CuGaSnS4 [#82] by DFT-HSE06 → unit cell volume (Z = 2) 310.4 Å³
Ca2ScO3 [#71] by DFT-r2SCAN → cell volume V (12 atoms) 151.6 Å³
HfMo3S4Te2Se2 [#8] by PET-MAD-S 1.6 (machine-learned potential) → unit cell volume (Z = 2) 532.1 Å³
Co2RuPtSi8 [#25] by DFT-PBE → cell volume V (12 atoms) 171.0 Å³, volume per atom 14.25 Å³
Ca2FeMo3O12 [#88] by DFT-r2SCAN → cell volume 881.3 Å³, number of formula units Z 4, volume per atom 12.24 Å³
HfVO4 [#65] by SevenNet-0 (machine-learned potential) → volume of the conventional unit cell 138.6 Å³, number of formula units Z 2
Eu9W4Pd [#194] by PBE+U → volume of the conventional unit cell 892.6 Å³, number of formula units Z 2
Mo2Mn4Zn3C3 [#15] by DFT-r2SCAN → volume of the unit cell 574.6 Å³, number of formula units Z 4